Simulation summary

At the r2SCAN level, GaCuTi4 in No. 65 shows a ΔH_f of -0.2 eV per atom.